Calculated properties

HSE06 gives tetragonal GaCd2NaO4 (I-42m) a calculated electronic band gap of 2.48 eV.
HSE06 gives monoclinic UY2Na3Se6 (C2/m) a calculated electronic band gap of 1.09 eV.